DFT results

Q: What does r2SCAN+rVV10 give for Cs2AmCl8 [C2/m]?
A: The net spin moment is 0.00 μB/atom.

Task: estimate the DFT (r2SCAN) result for Na₂NbF₆ [P4₂/mnm] (remark: has imaginary modes).
Answer: largest imaginary phonon frequency -116 cm⁻¹, phonon cutoff frequency 612 cm⁻¹ and highest longitudinal-optic mode frequency at the Brillouin zone centre 612 cm⁻¹

Task: estimate the DFT (r2SCAN) result for Cs₄TlPu₃O₁₂ [C2/m].
Answer: CB effective mass me* at 9° from the a* direction 2.2 m0, effective mass mn* for electrons 9° away from the c axis 3.8 m0 and me*[010] 4.2 m0

Q: What does r2SCAN+rVV10 give for Cu(IO₃)(OH) [Pnma]?
A: The me*[010] is 4.2 m0, the electron effective mass along a is 7.0 m0 and the me*[001] is 21 m0.